With r2SCAN, we obtain for monoclinic La$_3$Pt$_4$Ga$_2$ in C2/m, No. 12 an elastic constant C$_{11}$ of 109 GPa, an elastic constant C$_{12}$ of 105 GPa, an elastic constant C$_{13}$ of 78.4 GPa, an elastic constant C$_{22}$ of 146 GPa, an elastic constant C$_{23}$ of 107 GPa and an elastic constant C$_{33}$ of 105 GPa.
Calculations on Pt3Te2 in C2/c with r2SCAN yield an elastic constant C$_{11}$ of 185 GPa, an elastic constant C$_{12}$ of 105 GPa, an elastic constant C$_{13}$ of 106 GPa, an elastic constant C$_{22}$ of 231 GPa, an elastic constant C$_{23}$ of 116 GPa and an elastic constant C$_{33}$ of 199 GPa.
Calculations on Yb2Zn3Ge3 in C2/m with r2SCAN yield an elastic constant C$_{46}$ of 4.7 GPa.
Calculations on hexagonal Ti$_4$GaAlC$_2$ in P$\bar{6}$m2, No. 187 with r2SCAN yield an elastic constant C$_{11}$ of 326 GPa, an elastic constant C$_{12}$ of 68.8 GPa, an elastic constant C$_{13}$ of 64.6 GPa, an elastic constant C$_{33}$ of 291 GPa and an elastic constant C$_{44}$ of 116 GPa.
Calculations on triclinic C$_{14}$H$_{14}$Cl$_2$CuN$_2$O$_2$ in P$\bar{1}$, No. 2 with r2SCAN+rVV10 yield an elastic constant C$_{45}$ of 0.6 GPa, an elastic constant C$_{46}$ of -1.6 GPa and an elastic constant C$_{56}$ of 2.5 GPa.
Calculations on orthorhombic La$_2$RhCu in Amm2, No. 38 with r2SCAN yield an elastic constant C$_{11}$ of 85.6 GPa, an elastic constant C$_{12}$ of 54.9 GPa, an elastic constant C$_{13}$ of 66.0 GPa, an elastic constant C$_{22}$ of 89.2 GPa, an elastic constant C$_{23}$ of 54.9 GPa and an elastic constant C$_{33}$ of 80.0 GPa.
Calculations on Li3PaSe4 in P2/c with r2SCAN yield an elastic constant C$_{44}$ of 18.2 GPa, an elastic constant C$_{55}$ of 17.8 GPa, an elastic constant C$_{66}$ of 17.1 GPa, an elastic constant C$_{15}$ of 3.3 GPa, an elastic constant C$_{25}$ of -3.6 GPa and an elastic constant C$_{35}$ of -2.0 GPa.
Calculations on triclinic Bi$_2$MnGaO$_6$ in P1, No. 1 with r2SCAN+U yield an elastic constant C$_{24}$ of -25.4 GPa, an elastic constant C$_{25}$ of 2.5 GPa, an elastic constant C$_{26}$ of 14.1 GPa, an elastic constant C$_{34}$ of -25.5 GPa, an elastic constant C$_{35}$ of -0.8 GPa and an elastic constant C$_{36}$ of 4.6 GPa.
With r2SCAN, we obtain for PrFe4Sb12 in Im-3 an elastic constant C$_{11}$ of 183 GPa, an elastic constant C$_{12}$ of 22.9 GPa and an elastic constant C$_{44}$ of 50.0 GPa.
Calculations on tetragonal ZrNi$_2$Ge$_2$ in I4/mmm, No. 139 with r2SCAN yield an elastic constant C$_{11}$ of 228 GPa, an elastic constant C$_{12}$ of 112 GPa, an elastic constant C$_{13}$ of 136 GPa, an elastic constant C$_{33}$ of 246 GPa, an elastic constant C$_{44}$ of 71.2 GPa and an elastic constant C$_{66}$ of 68.3 GPa.
With r2SCAN, we obtain for monoclinic CaBi$_4$O$_9$ in P2/c, No. 13 an elastic constant C$_{46}$ of 0.3 GPa.
Calculations on orthorhombic CaY$_4$S$_6$ in Cmcm, No. 63 with r2SCAN yield an elastic constant C$_{11}$ of 148 GPa, an elastic constant C$_{12}$ of 56.1 GPa, an elastic constant C$_{13}$ of 37.4 GPa, an elastic constant C$_{22}$ of 123 GPa, an elastic constant C$_{23}$ of 49.2 GPa and an elastic constant C$_{33}$ of 117 GPa.
Calculations on KVHSe2O7 in P21/m with r2SCAN+U yield an elastic constant C$_{11}$ of 32.2 GPa, an elastic constant C$_{12}$ of 28.2 GPa, an elastic constant C$_{13}$ of 25.0 GPa, an elastic constant C$_{22}$ of 144 GPa, an elastic constant C$_{23}$ of 26.4 GPa and an elastic constant C$_{33}$ of 86.9 GPa.
With r2SCAN+rVV10, we obtain for monoclinic La$_6$GeAs$_5$ in C2/m, No. 12 an elastic constant C$_{11}$ of 113 GPa, an elastic constant C$_{12}$ of 41.1 GPa, an elastic constant C$_{13}$ of 53.1 GPa, an elastic constant C$_{22}$ of 113 GPa, an elastic constant C$_{23}$ of 53.0 GPa and an elastic constant C$_{33}$ of 100 GPa.
With r2SCAN, we obtain for triclinic CsRhF$_4$ in P$\bar{1}$, No. 2 an elastic constant C$_{45}$ of 0.2 GPa, an elastic constant C$_{46}$ of -1.6 GPa and an elastic constant C$_{56}$ of 3.4 GPa.
With r2SCAN+rVV10, we obtain for K2Te2 in P-62m an elastic constant C$_{11}$ of 25.8 GPa, an elastic constant C$_{12}$ of 14.1 GPa, an elastic constant C$_{13}$ of 7.8 GPa, an elastic constant C$_{33}$ of 30.3 GPa and an elastic constant C$_{44}$ of 8.8 GPa.
With r2SCAN, we obtain for tetragonal PdAg$_2$Zn in P4/mmm, No. 123 an elastic constant C$_{11}$ of 166 GPa, an elastic constant C$_{12}$ of 113 GPa, an elastic constant C$_{13}$ of 107 GPa, an elastic constant C$_{33}$ of 169 GPa, an elastic constant C$_{44}$ of 63.3 GPa and an elastic constant C$_{66}$ of 65.0 GPa.
Calculations on Heusler Ni2MnSn in Fm-3m with r2SCAN yield an elastic constant C$_{11}$ of 174 GPa, an elastic constant C$_{12}$ of 143 GPa and an elastic constant C$_{44}$ of 93.1 GPa.
With r2SCAN+rVV10, we obtain for orthorhombic Ba$_2$LaInSe$_5$ in Cmc2$_1$, No. 36 an elastic constant C$_{11}$ of 85.7 GPa, an elastic constant C$_{12}$ of 25.0 GPa, an elastic constant C$_{13}$ of 31.7 GPa, an elastic constant C$_{22}$ of 47.6 GPa, an elastic constant C$_{23}$ of 27.3 GPa and an elastic constant C$_{33}$ of 53.8 GPa.
With r2SCAN+U, we obtain for monoclinic NiSeO$_3$·2H$_2$O in P2$_1$/c, No. 14 an elastic constant C$_{11}$ of 151 GPa, an elastic constant C$_{12}$ of 38.7 GPa, an elastic constant C$_{13}$ of 34.9 GPa, an elastic constant C$_{22}$ of 81.9 GPa, an elastic constant C$_{23}$ of 34.6 GPa and an elastic constant C$_{33}$ of 71.4 GPa.
With r2SCAN, we obtain for monoclinic Ir$_3$PdSn$_4$ in P2/m, No. 10 an elastic constant C$_{44}$ of 28.2 GPa, an elastic constant C$_{55}$ of 89.2 GPa, an elastic constant C$_{66}$ of 89.6 GPa, an elastic constant C$_{15}$ of 2.2 GPa, an elastic constant C$_{25}$ of -0.2 GPa and an elastic constant C$_{35}$ of 2.7 GPa.
Calculations on monoclinic ordered RuSb$_{1.5}$As$_{0.5}$ in Pm, No. 6 with r2SCAN yield an elastic constant C$_{11}$ of 259 GPa, an elastic constant C$_{12}$ of 84.2 GPa, an elastic constant C$_{13}$ of 90.0 GPa, an elastic constant C$_{22}$ of 218 GPa, an elastic constant C$_{23}$ of 36.8 GPa and an elastic constant C$_{33}$ of 309 GPa.
Calculations on monoclinic Mg$_2$InBi in P2$_1$/m, No. 11 with r2SCAN+rVV10 yield an elastic constant C$_{44}$ of 15.8 GPa, an elastic constant C$_{55}$ of 13.3 GPa, an elastic constant C$_{66}$ of 17.1 GPa, an elastic constant C$_{15}$ of 2.3 GPa, an elastic constant C$_{25}$ of -0.1 GPa and an elastic constant C$_{35}$ of -4.3 GPa.
With r2SCAN, we obtain for hexagonal RuO$_3$ in P6$_3$22, No. 182 an elastic constant C$_{11}$ of 274 GPa, an elastic constant C$_{12}$ of 105 GPa, an elastic constant C$_{13}$ of 126 GPa, an elastic constant C$_{33}$ of 334 GPa and an elastic constant C$_{44}$ of 181 GPa.